Calculations on RhBa6N (#12) with r2SCAN+rVV10 yield an E_coh per atom of 3.27 eV atom⁻¹ and a volumetric mass density of 4.47 g/cc. Calculations on ZnCaSr4 (#123) with r2SCAN meta-GGA yield an E_coh per atom of 1.83 eV atom⁻¹ and a volumetric mass density of 2.84 g/cc.